When a (111)-oriented surface of Ba2NiWO6 (barium nickel tungstate) in Fm-3m (terminated by half a plane of Ni, with BaO3 beneath, from the bulk band edges) is calculated with r2SCAN+U, the surface ionization potential is 4.90 eV.
When the (011) surface of SrP2O6 in P21/c (ending in half a plane of O over O, PO, half a plane of O and O, from the bulk band edges) is calculated with HSE06, the surface ionization potential is 10.64 eV.
We ran HSE06 on normal spinel magnesium aluminium oxide (110) (terminated by half a plane of Al, with O beneath, from the bulk band edges) and found that its surface ionization potential is 8.01 eV.
When BaNb2O11P2 (10-14) in R-3c (O-terminated, with O, O and Nb beneath, from the bulk band edges) is calculated with r²SCAN, the surface ionization potential is 9.29 eV.
When a (11-20)-oriented surface of SiP2O7 (silicon diphosphate) in P6_3/m (terminated by half a plane of O, with half a plane of O and O beneath, from the bulk band edges) is calculated with HSE06, the surface ionization potential is 11.76 eV.
When the (110) surface of TaRuSb in F-43m (ending in TaRuSb over TaRuSb, from the bulk band edges) is calculated with HSE06, the surface ionization potential is 4.64 eV.
We ran r²SCAN on the (010) surface of Sr5Mo2N7 in P-1 (ending in Sr over N and N, from the bulk band edges) and found that its surface ionization potential is 1.81 eV.
When Cu2Na2O11Si4 (01-1) in P-1 (Cu-terminated, with NaO beneath, from the bulk band edges) is calculated with r²SCAN, the surface ionization potential is 5.90 eV.
When GeO6SrTe (11-22) in P312 (O-terminated, with 2 O beneath, from the bulk band edges) is calculated with HSE06, the surface ionization potential is 8.53 eV.
We ran HSE06 on the (20-1) surface of Mg2C3 in C2/m (ending in C over Mg, C and Mg, from the bulk band edges) and found that its surface ionization potential is 4.38 eV.
When a (001)-oriented surface of SrZrO3 (strontium zirconium trioxide) in Cmcm (Sr2O2-terminated, with O beneath, from the bulk band edges) is calculated with HSE06, the surface ionization potential is 4.97 eV.
We ran r2SCAN+rVV10 on PSe (100) in P2_1/c (Se-terminated, with 2 P beneath, from the bulk band edges) and found that its surface ionization potential is 5.92 eV.